DFT results

According to DFT-HSE06, ordered Zn0.75Hg0.25Se (space group Fmm2, no. 42) (Amm2 order) has a formation energy of -0.72 eV/atom.

According to DFT-r2SCAN, Ca5MgAg4 (space group P4/mmm, no. 123) has a formation energy of -0.23 eV/atom.

At the r2SCAN+rVV10 level, Dy3ScAlS7 (space group P63, no. 173) (no spin) shows a formation energy of -2.11 eV/atom.

According to DFT-r2SCAN, LaPt3Si (space group I4mm, no. 107) has a formation energy of -1.16 eV/atom.

According to DFT-r2SCAN, Hf3PdCoPtAl3 (space group P-6, no. 174) has a formation energy of -0.82 eV/atom.

At the DFT-r2SCAN level, Y3ZnGe2 (space group Pnma, no. 62) shows a formation energy of -0.83 eV/atom.

According to DFT-r2SCAN, FeCo (space group P21/m, no. 11) has a formation energy of -0.16 eV/atom.

According to DFT-r2SCAN, Fe6RhPt (space group P4/mmm) has a formation energy of -0.17 eV/atom.